{"compound": "KCuO2", "space_group": "Cmcm", "method": "r2SCAN+U", "cell volume [Å³]": 276.2, "number of atoms in the cell": 16}
{"compound": "NaTh7", "space_group": "Fm-3m", "method": "r2SCAN+rVV10", "cell volume (Z = 4) [Å³]": 991.4}
{"compound": "NiAs-type titanium arsenide", "method": "r²SCAN", "cell volume (Z = 2) [Å³]": 70.58, "volume per atom [Å³]": 17.64}
{"compound": "Rb8PbGe3S12", "space_group": "Cm", "method": "r2SCAN+rVV10", "cell volume [Å³]": 1479, "number of formula units Z": 2}
{"compound": "TaZn3", "space_group": "P-6m2", "method": "MACE-MPA-0 (machine-learned potential)", "cell volume [Å³]": 63.03, "number of atoms in the cell": 4}
{"compound": "lanthanum monoxide", "space_group": "I-43m", "method": "r²SCAN", "cell volume [Å³]": 417.7, "number of formula units Z": 8, "volume per atom [Å³]": 26.11}
{"compound": "YCuNiGe2", "space_group": "I-4m2", "method": "WC", "cell volume [Å³]": 161.6, "number of formula units Z": 2, "volume per atom [Å³]": 16.16}
{"compound": "Hf2ZrS2Se4", "space_group": "Cm", "method": "PBE+D3(BJ)", "cell volume [Å³]": 421.6, "number of formula units Z": 2, "volume per atom [Å³]": 23.42}
{"compound": "rock-salt sodium chloride", "method": "SevenNet-l3i5 (machine-learned potential)", "cell volume [Å³]": 184.3, "number of atoms in the cell": 8}
{"compound": "Na2Li2ZrS2O2", "space_group": "C2/m", "method": "MACE-MPA-0+D3(BJ) (machine-learned potential)", "cell volume [Å³]": 259.8, "number of atoms in the cell": 18}
{"compound": "SrLa5Te8", "space_group": "I-4", "method": "r2SCAN+rVV10", "cell volume (Z = 2) [Å³]": 912.5}
{"compound": "silicon carbide", "space_group": "P63/mmc", "method": "r²SCAN", "cell volume [Å³]": 33.23, "number of atoms in the cell": 4}
{"compound": "Bi2Ga2Al2O9", "space_group": "Pbam", "method": "MACE-MPA-0 (machine-learned potential)", "cell volume (30 atoms) [Å³]": 388.5, "volume per atom [Å³]": 12.95}
{"compound": "Zn3S2Te", "space_group": "Imm2", "method": "PBEsol", "cell volume (Z = 2) [Å³]": 261.8, "volume per atom [Å³]": 21.82}
{"compound": "Cs2LiMnCl6", "space_group": "Fm-3m", "method": "TPSS", "cell volume (40 atoms) [Å³]": 1060, "volume per atom [Å³]": 26.49}
{"compound": "CsZnInAs2", "space_group": "I-4m2", "method": "HSE06+D3", "cell volume (10 atoms) [Å³]": 265.4}
{"compound": "LuVNO", "space_group": "P4/mmm", "method": "PBEsol", "cell volume [Å³]": 45.06, "number of atoms in the cell": 4}
{"compound": "AgPd2Sn4", "space_group": "R-3m", "method": "PBEsol", "cell volume (hexagonal axes, Z = 3) [Å³]": 453.2}
{"compound": "Ba3Al2GeSi", "space_group": "C2/m", "method": "PBEsol", "cell volume (Z = 4) [Å³]": 860.8}
{"compound": "chalcopyrite copper indium diselenide", "method": "PBEsol", "cell volume (16 atoms) [Å³]": 384.0}
{"compound": "GaPbBi2", "space_group": "Fm-3m", "method": "LAK", "cell volume [Å³]": 519.0, "number of atoms in the cell": 16}
{"compound": "Hg10GeTcSe4S8", "space_group": "Pc", "method": "r2SCAN+rVV10", "cell volume (Z = 2) [Å³]": 1224}
{"compound": "InGaP2", "space_group": "Fdd2", "method": "PET-OMAD-S+D3(BJ) (machine-learned potential)", "cell volume (32 atoms) [Å³]": 702.8}
{"compound": "AgIn2S3I", "space_group": "Cm", "method": "MACE-MPA-0+D3(BJ) (machine-learned potential)", "cell volume [Å³]": 385.9, "number of formula units Z": 2}